Task: estimate the SCAN+rVV10 result for the neutral V_P defect in KH3Cu2P2O8F2 (space group C2/m, No. 12) (36-site supercell, all Δμ = 0 relative to the elemental phases) (remark: doubtful: it includes the strain energy of another functional's geometry).
Answer: ΔEf 11.20 eV

Q: What does vdW-DF-cx give for a neutral Zn-on-Te antisite (site 2 of 3) in HgZn5S3Te3 (space group P3m1) (36-atom cell, from the pure elements) (remark: doubtful: it includes the strain energy of another functional's geometry)?
A: The ΔEf is 3.52 eV.

Task: estimate the AM05 result for the neutral V_Pd defect (site 1 of 3) in ZnPd4Ca2Sb3 (space group P-4m2, No. 115) (30-site supercell, all Δμ = 0 relative to the elemental phases) (remark: doubtful: it includes the strain energy of another functional's geometry).
Answer: ΔEf 1.14 eV

Task: estimate the r²SCAN result for the neutral V_N defect (next to 3 Sc and 3 Y) in InSc2Y3N6 (space group P-3m1, No. 164) (48-site supercell, all Δμ = 0 relative to the elemental phases).
Answer: ΔEf 3.84 eV

Q: What does LDA give for the neutral V_Pd defect in PdFe3Ti4 (space group P4/mmm, No. 123) (32-site supercell, all Δμ = 0 relative to the elemental phases) (remark: doubtful: it includes the strain energy of another functional's geometry)?
A: The ΔEf is 2.27 eV.

Q: What does r²SCAN give for the neutral V_Ti defect in TiGeO4 (space group Cmmm, No. 65) (μ_Ti at the Ti-rich limit)?
A: The ΔEf is 14.73 eV.

Task: estimate the HSE06 result for the neutral V_Se defect in LaPSe (space group Pnma, No. 62) (24-site supercell, all Δμ = 0 relative to the elemental phases) (remark: doubtful: it includes the strain energy of another functional's geometry).
Answer: ΔEf 2.93 eV

Q: What does r2SCAN+rVV10 give for a neutral Te vacancy in Ge2Te3 (space group P-31m) (Te-rich)?
A: The ΔEf is 0.92 eV.

Task: estimate the r²SCAN result for a neutral In vacancy (next to 12 In) in In7Al (space group Fm-3m) (32-atom cell, Al-rich) (remark: doubtful).
Answer: ΔEf -0.12 eV

Task: estimate the GGA-PBEsol result for the neutral V_Zn defect in Zn2CdRb2S4 (space group C2/m, No. 12) (36-site supercell, all Δμ = 0 relative to the elemental phases).
Answer: ΔEf 3.11 eV

Q: What does r²SCAN give for the neutral V_S defect in Sc7GeS5 (space group Cmcm, No. 63) (μ_S at the S-rich limit)?
A: The ΔEf is 4.31 eV.

Q: What does rev-vdW-DF2 give for the neutral Al_Ag defect in Al2Cu4AgNi (space group R3m, No. 160) (32-site supercell, all Δμ = 0 relative to the elemental phases) (remark: doubtful: it includes the strain energy of another functional's geometry)?
A: The ΔEf is -0.57 eV.

Task: estimate the optB88-vdW result for the neutral B_As defect in AlB2P2As (space group Cmc2_1, No. 36) (72-site supercell, all Δμ = 0 relative to the elemental phases) (remark: doubtful: it includes the strain energy of another functional's geometry).
Answer: ΔEf 1.48 eV

Q: What does GGA-PBEsol give for the neutral O_i defect in NbFePb2O6 (space group Amm2, No. 38) (30-site supercell, all Δμ = 0 relative to the elemental phases) (remark: not the ground state)?
A: The ΔEf is 0.82 eV.

Q: What does r2SCAN+rVV10 give for the neutral Mo_Cr defect in CrMo3Hf2 (space group R-3m, No. 166) (24-site supercell, all Δμ = 0 relative to the elemental phases)?
A: The ΔEf is -0.41 eV.

Task: estimate the TM result for the neutral V_W defect in AlWTi2 (space group Fm-3m, No. 225) (32-site supercell, all Δμ = 0 relative to the elemental phases) (remark: doubtful: it includes the strain energy of another functional's geometry).
Answer: ΔEf 1.23 eV

Task: estimate the LDA result for the neutral Cu_S defect in ZrCu2SSeTe (space group P-1, No. 2) (24-site supercell, all Δμ = 0 relative to the elemental phases) (remark: doubtful: it includes the strain energy of another functional's geometry).
Answer: ΔEf 4.69 eV

Task: estimate the r²SCAN result for the neutral V_Cu defect in Au2CuTi3 (space group P4/nmm, No. 129) (μ_Cu at the Cu-rich limit).
Answer: ΔEf 1.19 eV

Task: estimate the HSE06 result for a neutral Cs-on-K antisite in CsKIn2I4 (space group P2/m) (32-atom cell, from the pure elements).
Answer: ΔEf -0.16 eV

Task: estimate the GGA-PBEsol result for a neutral Pt-on-Ru antisite in TaRuPt2 (space group P4/mmm) (32-atom cell, from the pure elements).
Answer: ΔEf -0.30 eV

Q: What does r²SCAN give for the neutral V_Al defect in monoclinic aluminum niobate (μ_Al at the Al-rich limit)?
A: The ΔEf is 13.35 eV.

Task: estimate the r²SCAN result for a neutral Lu vacancy in Lu6Ge4O17 (space group P2/c) (site 4g at 0.45 0.25 0.03, Lu-rich).
Answer: ΔEf 13.87 eV

Q: What does r²SCAN give for the neutral V_Fe defect in marcasite iron ditelluride (space group Pnnm, No. 58) (μ_Fe at the Fe-rich limit)?
A: The ΔEf is 1.00 eV.

Q: What does r2SCAN+U give for the neutral V_O defect in Mn2PO4Cl (space group Pna2_1, No. 33) (lattice site 4a (0.23 0.04 0.35), μ_O at the O-rich limit)?
A: The ΔEf is 4.76 eV.